## EuMn3InAl7Te16 in #1
HSE06 results
remark: the magnetic order is undecided
maximum on-site magnetic moment: 6.95 μ_B
net magnetization: 0.15 T
lowest energy among non-FM spin configurations, referenced to FM: -2 meV per magnetic atom

## Cr3Al2Ge4 in #139
r2SCAN results
maximum on-site magnetic moment: 3.25 μ_B
net magnetization: 0.00 T
magnitude of the spin polarization at the Fermi level: 0.00 %
lowest energy among non-FM spin configurations, referenced to FM: -167 meV per magnetic atom